{"formula": "tetragonal HfMnSr2O6", "sg": "I4/m, no. 87", "xc": "r²SCAN+U", "phonon free energy F_ph(50 K) [meV/atom]": 60, "phonon free energy F_ph(100 K) [meV/atom]": 59, "phonon free energy F_ph(200 K) [meV/atom]": 48, "phonon free energy F_ph(298 K) [meV/atom]": 29, "phonon free energy F_ph(600 K) [meV/atom]": -65, "phonon free energy F_ph(1000 K) [meV/atom]": -246}
{"formula": "orthorhombic TiCuBaS3", "sg": "Cmcm, no. 63", "xc": "r2SCAN meta-GGA", "phonon free energy F_ph(50 K) [meV/atom]": 34, "phonon free energy F_ph(100 K) [meV/atom]": 31, "phonon free energy F_ph(200 K) [meV/atom]": 13, "phonon free energy F_ph(298 K) [meV/atom]": -14, "phonon free energy F_ph(600 K) [meV/atom]": -142, "phonon free energy F_ph(1000 K) [meV/atom]": -371}
{"formula": "NaInSi2O6", "sg": "C2/c", "xc": "r2SCAN meta-GGA", "phonon free energy F_ph(50 K) [meV/atom]": 85, "phonon free energy F_ph(100 K) [meV/atom]": 84, "phonon free energy F_ph(200 K) [meV/atom]": 76, "phonon free energy F_ph(298 K) [meV/atom]": 62, "phonon free energy F_ph(600 K) [meV/atom]": -13, "phonon free energy F_ph(1000 K) [meV/atom]": -165}
{"formula": "trigonal Al2SrH2", "sg": "P-3m1, no. 164", "xc": "r2SCAN meta-GGA", "phonon free energy F_ph(50 K) [meV/atom]": 91, "phonon free energy F_ph(100 K) [meV/atom]": 89, "phonon free energy F_ph(200 K) [meV/atom]": 79, "phonon free energy F_ph(298 K) [meV/atom]": 61, "phonon free energy F_ph(600 K) [meV/atom]": -24, "phonon free energy F_ph(1000 K) [meV/atom]": -188}